Simulation summary

- a-Se36Te36Ge28: r2SCAN+rVV10 (remark: a learned potential made the glass) density 4.810 g/cm³, Young's modulus 17.210 GPa, mean coordination 2.580, mean bond length 2.516 Å, formation energy -0.075 eV/atom
- AlAuV2 (I4/mmm, #139): r²SCAN largest spin moment within a sphere 1.57 μB
- In2IrMg (Cmcm, #63): r²SCAN shear modulus 28.9 GPa, Young's modulus 78.7 GPa, Poisson ratio 0.36, density 9.14 g/cm³, hydrostatic bulk modulus 91.9 GPa, universal anisotropy index 2.0
- Al2HgCsCl8 (R-3, #148): r2SCAN+rVV10 shifted to the HSE06 gap refractive index at long wavelengths 1.74, electronic permittivity 3.01, refractive index at 589 nm 1.77, birefringence at long wavelengths 0.005, birefringence at 589 nm 0.006, onset of direct absorption at 1 per μm 3.70 eV
- SnCoAg2S4 (I-4, #82): PBEsol formation energy -0.2 eV/atom
- CaPd2Al3 (P6/mmm), (11-20) surface, ending in Ca3Pd2Al over 2 Al: r²SCAN work function 3.3 eV
- Co2Lu2O7 (Fd-3m, #227): r²SCAN volume 10 Å³/atom
- ZnTe (P6_422, #181): HSE06 with spin–orbit coupling undoped conductivity over relaxation time (900 K) 0.0024 ×10¹⁸ per Ω m s
- CoAg2F5 (Pbam, #55): r2SCAN+U+rVV10 bulk modulus 84 GPa
- eta-carbide Fe6W6C: r²SCAN reflectance (450 nm) 54 %, reflectance (550 nm) 58 %, reflectance (633 nm) 61 %, reflectance (650 nm) 61 %
- Hf2Zr (I4/mmm): r²SCAN resistivity times mean free path along worst axis 9.49 ×10⁻¹⁶ Ω m²
- IrRh6Fe (Fm-3m, #225): r²SCAN net magnetic moment 0.0 μB/atom
- C14H8Br2O2 (P2_12_12, #18): r2SCAN+rVV10 energy above hull 268 meV/atom, cohesive energy 5.28 eV/atom, density 2.09 g/cm³
- ordered Bi2Se1.5S1.5 (Pmc2_1, #26), selenium on the bismuth site, site 2b at 0.5 0.21 0.65: DD-RSH-CAM (remark: further charges may be stable) transition level above valence band (+1/-1) 1.11 eV, transition level below conduction band (+1/-1) 0.50 eV
- SnNiPd (P4/nmm, #129): r²SCAN lowest optical phonon at the zone centre (negative if imaginary) 54.44 cm⁻¹
- Mo2LuKO8 (P-3m1, #164): r²SCAN distance to the next valence band 0.00 eV
- NiCo2Fe3Mn6 (Cm, #8): HSE06 density of states within about 0.4 eV of the Fermi level 0.812 states/eV per atom
- C14H14Cl2N4Zn (P2_1, #4): r2SCAN+rVV10 elastic constant (C11) 17.8 GPa, elastic constant (C12) 9.8 GPa, elastic constant (C13) 12.0 GPa, elastic constant (C22) 22.5 GPa, elastic constant (C23) 10.9 GPa, elastic constant (C33) 29.2 GPa
- 1T-TiTe2 (P-3m1, #164), +1.5% uniaxial strain along [1-100], other dimensions held: HSE06+D3(BJ) lowest optical phonon at the zone centre (negative if imaginary) 112.0 cm⁻¹
- Mn5WTa4(110) (P4/mmm, #123), 8.5 Å film: r²SCAN density of states within about 0.2 eV of the Fermi level 0.752 states/eV per atom
- MgLu2S3 (P-3m1): TM density of states within about 0.2 eV of the Fermi level 0.255 states/eV per atom
- AlCr2TiC2 (P6_3/mmc, #194), +2% uniaxial strain along [0001], other dimensions held: HISS theoretical band gap 0.0 eV
- SnHgSe (Cmme, #67), at 1.5 GPa: HSE06 volume 26 Å³/atom
- Bi2DyO4I (P4/mmm, #123), at 600 K: r²SCAN lattice thermal conductivity 2.7 W/(m K), isotopically pure lattice thermal conductivity 2.7 W/(m K), lattice thermal conductivity in 100 nm grains 2.3 W/(m K), lattice thermal diffusivity 1.2 mm²/s, isochoric heat capacity 2.15 MJ/(m³ K), heat capacity weighted anharmonic linewidth percent of frequency 7.2